orthorhombic calcium indium iodide (CaInI3) (Cmcm); SevenNet-l3i5 (machine-learned potential); formation energy: -1.27 eV per atom
tetragonal cadmium scandium telluride (CdScTe) (P4/nmm); r2SCAN+rVV10; shear modulus: 28 GPa; Young's modulus: 73 GPa
Hf3RhPd2Ga3 (P-6); r2SCAN (remark: metallic, and in good metals electrons carry most of the heat); bulk over shear modulus: 2.13; longitudinal sound speed: 4.78 km/s; transverse sound speed: 2.57 km/s; mean sound speed: 2.87 km/s; Debye temperature: 333 K; minimum lattice thermal conductivity: 0.84 W/(m K)
orthorhombic rubidium silver silicide (Rb3AgSi4) (Pmmn); r2SCAN shifted to the HSE06 gap; refractive index at long wavelengths: 2.73; electronic permittivity: 7.44; refractive index at 589 nm: 3.56; birefringence at long wavelengths: 0.506; birefringence at 589 nm: 1.467; onset of direct absorption at 1 per μm: 1.94 eV
monoclinic yttrium zinc oxide (Y2ZnO4) (C2/m), N-for-O substitution (N_O), site 4i at 0.25 0 0.37, in the growth that favours it most; r2SCAN with HSE06 band edges; formation energy with Fermi level in mid gap: 2.17 eV
HfRuNiAl (F-43m); r2SCAN+SOC; density of states within about 0.2 eV of the Fermi level: 0.625 states/eV per atom
tetragonal Sc-Rh-Zn compound Sc5Rh4Zn (P4/mmm); r2SCAN; reflectance (450 nm): 33 %; reflectance (550 nm): 46 %; reflectance (633 nm): 57 %; reflectance (650 nm): 58 %
tetragonal Ta-Nb-Mo compound Ta5Nb4Mo (P4/mmm); r2SCAN; mean Bader charge (Ta): 0.04 e; mean Bader charge (Nb): 0.11 e; mean Bader charge (Mo): -0.60 e
tetragonal V-Ir-Zn compound VIr2Zn (P4/mmm); r2SCAN (remark: without LO-TO splitting); highest zone-center phonon frequency: 300 cm⁻¹
trigonal mercury boride (Hg2B) (P-3m1); PBEsol; lowest optical phonon at the zone centre (negative if imaginary): -101.6 cm⁻¹
cubic Au-In compound AuIn2 (Fm-3m), +1% biaxial strain in the (110) plane; PBEsol+D3; lowest optical phonon at the zone centre (negative if imaginary): 119.6 cm⁻¹
monoclinic strontium ytterbium iodide (SrYbI4) (P2/m); HSE06; calculated band gap: 3.06 eV
orthorhombic indium gallium iridium oxide (In12Ga4Ir2O15) (Pnn2); r2SCAN; electrons per atom (filled shells, In 5s): 0.9; band centre from the valence band top (filled shells, In 5s): -4.49 eV; electrons per atom (filled shells, In 5p): 1.2; band centre from the valence band top (filled shells, In 5p): -3.04 eV; electrons per atom (filled shells, Ga 4s): 0.5; band centre from the valence band top (filled shells, Ga 4s): -6.57 eV
tetragonal sodium lithium chromium oxide (NaLi2CrO4) (I-42m), at 7.5 GPa; HSE06; largest spin moment on one atom: 0.980 μB
LaCo3Pd2 (Cmmm), -3% uniaxial strain along [010]; PBEsol; lowest optical phonon at the zone centre (negative if imaginary): 70.05 cm⁻¹
hexagonal Co-Pd compound CoPd3 (P6_3/mmc); SevenNet-l3i5 (machine-learned potential); volume: 14.6 Å³ per atom
tetragonal Ti-Bi compound Ti2Bi (I4/mmm); HISS (remark: doubtful: the cells may be in different spin or electronic states, so their differences needn't come from the stated change); density of states within about 0.2 eV of the Fermi level: 0.615 states/eV per atom
monoclinic C4H4FN3O (P2_1/c); r2SCAN+rVV10; calculated band gap: 3.15 eV
cubic BaSnO3(100) with a fcc Cu(100) overlayer; r2SCAN+rVV10 with HSE06 band edges (remark: this method failed a lab check: a barrier's change between two metals on one substrate); electron barrier: -0.412 eV; hole barrier: 3.00 eV
monoclinic Ca-Cu-Sn compound CaCu2Sn2 (C2/m); r2SCAN; unscreened plasma energy of free electrons: 5.29 eV; least unscreened plasma energy over polarisations: 4.22 eV; lowest plasmon: 12.90 eV; sunlight absorbed by an opaque piece: 44 %; daylight through a 10 nm film: 26 %; width of hyperbolic range: 0.00 eV
monoclinic beryllium diphosphide (BeP2) (C2/c), at 300 K; r2SCAN; median free path (heat carriers): 370 nm; median speed (heat carriers): 4.7 km/s; median lifetime (heat carriers): 72 ps
cubic W-Ir-Al compound W6IrAl (Pm-3); HSE12; volume: 15.3 Å³ per atom
cubic strontium gold antimonide (Sr2AuSb) (Fm-3m); HSE06 with spin–orbit coupling; undoped Seebeck coefficient (600 K): 78 μV/K; undoped Seebeck coefficient (900 K): 63 μV/K
TaCu5Al4 (P4/mmm); rMGGAC; density of states within about 0.2 eV of the Fermi level: 0.223 states/eV per atom
Mn2MoGe (Fm-3m), double counting: fixed, bands: pbesol, kelvin: 600; PBEsol+DMFT at 600 K with a fixed double counting; magnetic ions' share of the states at the poorer edge of the gap by DMFT, taken as 0 if there is no gap or a wide band sets it: 0.00 %
orthorhombic Sc-Mg-In compound ScMg2In (Cmcm); r2SCAN; elastic constant (C44): 37.0 GPa; elastic constant (C55): 18.6 GPa; elastic constant (C66): 25.2 GPa
orthorhombic barium manganese oxide (Ba4Mn3O10) (Cmce); r2SCAN+U and HSE06; strongest infrared line: 351 cm-1; strongest infrared line's intensity: 2829 km/mol; total infrared intensity: 16080 km/mol; highest polar longitudinal frequency: 752 cm-1
NaFeCr2O8 (C2/m); r2SCAN+U; net magnetic moment: 0.00 μB per atom
HfPd6Bi (P4/mmm); r2SCAN; electrons per atom (filled shells, Hf 5d): 2.7; band centre from the Fermi level (filled shells, Hf 5d): -3.64 eV; electrons per atom (filled shells, Pd 4d): 9.3; band centre from the Fermi level (filled shells, Pd 4d): -3.30 eV; electrons per atom (filled shells, Bi 6s): 1.7; band centre from the Fermi level (filled shells, Bi 6s): -11.58 eV
amorphous Ge17As8Se45Te30; r2SCAN+rVV10 (remark: a learned potential made the glass); density: 4.692 g/cm³; Young's modulus: 15.918 GPa; mean coordination: 2.473; mean bond length: 2.502 Å; formation energy: -0.062 eV/atom
monoclinic Ca-Ir-Al compound Ca2Ir2Al3 (C2/m), neutral Ca-on-Al antisite (Ca_Al) (next to 2 Al and 4 Ir), 28-atom cell, from the pure elements; SevenNet-0 (machine-learned potential); formation energy: 2.18 eV
anatase titania (I4_1/amd); r2SCAN; rms displacement at 298 K (Ti, c): 0.070 Å; rms displacement at 298 K (Ti, perpendicular to c): 0.070 Å; rms displacement at 298 K (O, c): 0.072 Å; rms displacement at 298 K (O, perpendicular to c): 0.086 Å